First-principles data

Formula & Space group & Functional & Result \\
\hline
AcCdInO4 & Pnma & r2SCAN & unit cell volume (Z = 4) 420.0 Å³; volume per atom 15.00 Å³ \\
orthorhombic Al5 Ga1 Sb6 & No. 25 & PET-MAD-S 1.6 (machine-learned potential) & volume of the unit cell 353.5 Å³; number of atoms in the cell 12 \\